DFT results

At the r²SCAN level, cubic MnAu$_7$ (Fm$\bar{3}$m) shows a plasma frequency of 5.94 eV, a rms Fermi velocity of 8.29 ×10⁵ m/s and a resistivity times mean free path of 12.2 ×10⁻¹⁶ Ω m².